Task: estimate the SevenNet-l3i5 (machine-learned potential) result for CdPtF6 (space group R-3).
Answer: cell volume V (hexagonal axes) 358.9 Å³, number of formula units Z 3 and volume per atom 14.96 Å³

Q: What does r2SCAN give for TiNbWAl (space group P4mm)?
A: The unit cell volume is 65.86 Å³ and the number of atoms in the cell is 4.

Task: estimate the SevenNet-l3i5 (machine-learned potential) result for Sn2CO6 (space group C222).
Answer: cell volume V 303.8 Å³ and number of formula units Z 2

Task: estimate the HSE06 result for MoAs2 (molybdenum arsenide) (space group P6_3/mmc, No. 194).
Answer: volume of the conventional unit cell (6 atoms) 111.7 Å³

Q: What does PBEsol give for TaNb3V4Al4 intermetallic (space group Pmm2, No. 25)?
A: The unit cell volume is 182.5 Å³ and the number of formula units Z is 1.

Task: estimate the r2SCAN result for Sc3O4 (space group Cc).
Answer: cell volume V 1430 Å³ and number of formula units Z 16

Q: What does r2SCAN+rVV10 give for Ti2SnSe6 (space group C2/m)?
A: The unit-cell volume is 438.0 Å³, the number of atoms in the cell is 18 and the volume per atom is 24.34 Å³.

Task: estimate the r2SCAN+rVV10 result for half-Heusler RuVSb.
Answer: cell volume V (12 atoms) 215.0 Å³

Q: What does PBEsol give for Na3Hg2In3Te8 (sodium mercury indium telluride) (space group P-4, No. 81)?
A: The volume of the unit cell (16 atoms) is 589.7 Å³.

Q: What does MACE-MPA-0 (machine-learned potential) give for β-AuTi3?
A: The cell volume (8 atoms) is 131.8 Å³.

Task: estimate the vdW-DF-C09 result for LaAg4 intermetallic (space group I4/mmm, No. 139).
Answer: unit cell volume (10 atoms) 209.8 Å³

Task: estimate the PBE result for zinc-blende CrP.
Answer: cell volume V (8 atoms) 148.7 Å³ and volume per atom 18.58 Å³

Q: What does r2SCAN give for Tb3GaTe2 (terbium gallium telluride) (space group C2/m, No. 12)?
A: The unit-cell volume is 687.1 Å³ and the number of formula units Z is 4.

Q: What does r2SCAN give for LiNaGe2F6 (space group C2/c, No. 15)?
A: The unit cell volume is 630.8 Å³ and the number of atoms in the cell is 40.

Task: estimate the GFN1-xTB (tight binding) result for GeSi2 (space group P-3m1).
Answer: cell volume (Z = 2) 136.7 Å³

Q: What does r2SCAN+rVV10 give for TiPO3F3 (space group P-1, No. 2)?
A: The volume of the unit cell is 830.1 Å³ and the number of formula units Z is 8.

Task: estimate the AM05 result for BeSO4 (space group I-4, No. 82).
Answer: volume of the unit cell (Z = 2) 147.1 Å³

Q: What does r2SCAN give for SrMg2Zn3 (space group P6/mmm)?
A: The cell volume (6 atoms) is 127.6 Å³.

Q: What does r2SCAN give for Mn2KHS2 (space group P4/mmm, No. 123)?
A: The unit cell volume is 110.0 Å³ and the number of formula units Z is 1.

Task: estimate the PBEsol result for Ta3V6WGe2 (tantalum vanadium tungsten germanide) (space group P3m1, No. 156).
Answer: unit cell volume (12 atoms) 172.7 Å³

Q: What does r2SCAN give for VO2(B) (space group C2/m)?
A: The unit cell volume (Z = 8) is 270.5 Å³ and the volume per atom is 11.27 Å³.

Q: What does r2SCAN give for LaSn intermetallic (space group Pnma, No. 62)?
A: The cell volume V is 257.7 Å³ and the number of formula units Z is 4.

Q: What does PBE give for Sb (space group Im-3m, No. 229)?
A: The unit-cell volume is 54.25 Å³ and the number of atoms in the cell is 2.

Task: estimate the CHGNet 0.3.0 (machine-learned potential) result for B2 HfRu (space group Pm-3m).
Answer: unit cell volume (Z = 1) 34.23 Å³ and volume per atom 17.11 Å³

Q: What does r2SCAN give for LiBiO3 (lithium bismuth oxide) (space group Pccn, No. 56)?
A: The volume of the conventional unit cell (Z = 8) is 470.0 Å³.

Q: What does r2SCAN give for HgAl2O4 (mercury aluminum oxide) (space group Fd-3m, No. 227)?
A: The unit cell volume (56 atoms) is 604.2 Å³.

Q: What does MACE-MPA-0 (machine-learned potential) give for La2Zn3Hg5 intermetallic (space group C2, No. 5)?
A: The volume of the conventional unit cell is 482.5 Å³, the number of formula units Z is 2 and the volume per atom is 24.13 Å³.

Task: estimate the PBE result for LiGaS2 (lithium gallium sulfide) (space group R3m, No. 160).
Answer: unit-cell volume (hexagonal axes) 220.6 Å³ and number of formula units Z 3

Q: What does r2SCAN+U+rVV10 give for Fe2IrI8 (space group Cm)?
A: The conventional cell volume is 801.2 Å³ and the number of formula units Z is 2.

Task: estimate the MACE-MPA-0 (machine-learned potential) result for Sr6HfO8 (strontium hafnium oxide) (space group Fm-3m, No. 225).
Answer: unit cell volume 1062 Å³ and number of atoms in the cell 60

Task: estimate the PBEsol result for CdMgSrAs2O8 (space group R3, No. 146).
Answer: cell volume V (hexagonal axes) 489.2 Å³ and number of formula units Z 3

Q: What does r2SCAN give for W5MoN6 (space group P-62m)?
A: The volume of the conventional unit cell (Z = 1) is 122.0 Å³ and the volume per atom is 10.17 Å³.